{"formula": "B5N4P", "sg": "I-4", "xc": "DFT (r2SCAN)", "lowest zone-center optical phonon frequency (negative if imaginary) [1/cm]": 513.4, "αV/3 (300 K) [ppm/°C]": 2.481, "CTE perpendicular to c at 300 K [ppm/°C]": 2.498, "αc at 300 K [ppm/°C]": 2.445, "mode-averaged Grüneisen parameter at T = 300 K": 0.950, "molar heat capacity at constant pressure and 300 K [J/(mol K)]": 102.8}
{"formula": "AgCuMgF6", "sg": "P-31c", "xc": "DFT (r2SCAN)", "vib. entropy (50 K) [J/(mol K)]": 20.7, "vib. entropy (100 K) [J/(mol K)]": 63.9, "vib. entropy (200 K) [J/(mol K)]": 153.0, "vib. entropy (298 K) [J/(mol K)]": 224.1, "vib. entropy (600 K) [J/(mol K)]": 368.1, "vib. entropy (1000 K) [J/(mol K)]": 479.7}
{"formula": "Cu2Nb8O21", "sg": "C2/m", "xc": "DFT (r2SCAN)", "CV at 50 K [J/(mol K)]": 78, "CV at 100 K [J/(mol K)]": 220, "CV at 200 K [J/(mol K)]": 450, "CV at 298 K [J/(mol K)]": 577, "CV at 600 K [J/(mol K)]": 710, "CV at 1000 K [J/(mol K)]": 750}
{"formula": "Ta3S2", "sg": "Aem2", "xc": "DFT (r2SCAN)", "distance to the convex hull [meV per atom]": 0.0, "E_coh [eV per atom]": 6.84, "D(EF) [per eV per atom]": 0.07, "Sommerfeld parameter γ from the bare DOS at EF [mJ/(mol K²)]": 0.85, "crystallographic density Dx [g/cm^3]": 11, "ΔEf with SOC [eV per atom]": -0.881}
{"formula": "Sc2Ni2Ge", "sg": "Immm", "xc": "DFT (r2SCAN)", "distance to the convex hull [meV per atom]": 47, "E_coh [eV per atom]": 4.91, "D(EF) [per eV per atom]": 0.70, "Sommerfeld parameter γ from the bare DOS at EF [mJ/(mol K²)]": 8.25, "crystallographic density Dx [g/cm^3]": 5.94}
{"formula": "ScFeGe", "sg": "I4/mmm", "xc": "DFT (r2SCAN)", "distance to the convex hull [meV per atom]": 45, "E_coh [eV per atom]": 4.74, "D(EF) [per eV per atom]": 0.72, "Sommerfeld parameter γ from the bare DOS at EF [mJ/(mol K²)]": 5.13, "crystallographic density Dx [g/cm^3]": 5.81}
{"formula": "La6BiSb2As3", "sg": "C2/m", "xc": "r²SCAN+rVV10", "distance to the convex hull [meV per atom]": 19, "E_coh [eV per atom]": 5.18, "D(EF) [per eV per atom]": 0.07, "Sommerfeld parameter γ from the bare DOS at EF [mJ/(mol K²)]": 1.9, "crystallographic density Dx [g/cm^3]": 6.48, "ΔEf with SOC [eV per atom]": -1.626}
{"formula": "Sr2Mg12Pd7", "sg": "P-6", "xc": "DFT (r2SCAN)", "distance to the convex hull [meV per atom]": 21, "E_coh [eV per atom]": 3.03, "D(EF) [per eV per atom]": 0.32, "Sommerfeld parameter γ from the bare DOS at EF [mJ/(mol K²)]": 16.0, "crystallographic density Dx [g/cm^3]": 4.68}
{"formula": "D023 MgAg3", "xc": "DFT (r2SCAN)", "distance to the convex hull [meV per atom]": 0.0, "E_coh [eV per atom]": 2.71, "D(EF) [per eV per atom]": 0.24, "Sommerfeld parameter γ from the bare DOS at EF [mJ/(mol K²)]": 2.24, "crystallographic density Dx [g/cm^3]": 8.29}
{"formula": "ThRu2", "sg": "Fd-3m", "xc": "DFT (r2SCAN)", "vib. entropy (50 K) [J/(mol K)]": 23.7, "vib. entropy (100 K) [J/(mol K)]": 57.9, "vib. entropy (200 K) [J/(mol K)]": 103.8, "vib. entropy (298 K) [J/(mol K)]": 132.3, "vib. entropy (600 K) [J/(mol K)]": 183.9, "vib. entropy (1000 K) [J/(mol K)]": 222.0}
{"formula": "Ta4MnCo", "sg": "I422", "xc": "DFT (r2SCAN)", "distance to the convex hull [meV per atom]": 81, "E_coh [eV per atom]": 6.68, "D(EF) [per eV per atom]": 0.89, "Sommerfeld parameter γ from the bare DOS at EF [mJ/(mol K²)]": 12.60, "crystallographic density Dx [g/cm^3]": 14.67, "ΔEf with SOC [eV per atom]": -0.067}
{"formula": "HfZn", "sg": "Cmcm", "xc": "DFT (r2SCAN)", "distance to the convex hull [meV per atom]": 26, "E_coh [eV per atom]": 4.14, "D(EF) [per eV per atom]": 0.77, "Sommerfeld parameter γ from the bare DOS at EF [mJ/(mol K²)]": 3.62, "crystallographic density Dx [g/cm^3]": 11.18, "ΔEf with SOC [eV per atom]": -0.220}
{"formula": "Cs3ScSe3", "sg": "C2/m", "xc": "r²SCAN, harmonic", "upper edge divided by lower edge of the lowest-frequency gap in the r2SCAN phonon spectrum (set to 1 without a gap)": 1.15, "zero-point vibrational energy (ZPVE) from the r2SCAN meta-GGA [meV per atom]": 18.7, "vib. entropy (298 K, r2SCAN) [J/(mol K)]": 354.2}
{"formula": "Sr2Pt3Si5", "sg": "Ibam", "xc": "DFT (r2SCAN)", "distance to the convex hull [meV per atom]": 0.0, "E_coh [eV per atom]": 5.24, "D(EF) [per eV per atom]": 0.28, "Sommerfeld parameter γ from the bare DOS at EF [mJ/(mol K²)]": 6.6, "crystallographic density Dx [g/cm^3]": 8.25, "ΔEf with SOC [eV per atom]": -0.839}
{"formula": "Sr2MgPd3Al4", "sg": "P-4m2", "xc": "DFT (r2SCAN)", "distance to the convex hull [meV per atom]": 108, "E_coh [eV per atom]": 3.77, "D(EF) [per eV per atom]": 0.62, "Sommerfeld parameter γ from the bare DOS at EF [mJ/(mol K²)]": 14.7, "crystallographic density Dx [g/cm^3]": 4.96}
{"formula": "ScInTe3", "sg": "R3m", "xc": "a learned potential, harmonic, on a structure that the potential relaxed and DFT didn't", "upper-to-lower edge frequency ratio of the lowest phonon band gap (machine-learning potential, 1 if no gap)": 1.14, "ZPE (MLIP) [meV per atom]": 23.0, "vibrational entropy at 298 K by a learned potential [J/(mol K)]": 212.0}